1. β-AlGaO₃/β-(Al₀.₂₅Ga₀.₇₅)₂O₃ interface on a (001) β-Ga₂O₃ substrate: a dielectric-dependent hybrid+SOC (remark: this method failed a lab check: barrier for holes) Ev(β-AlGaO3) - Ev(β-(Al0.25Ga0.75)2O3) -0.159 eV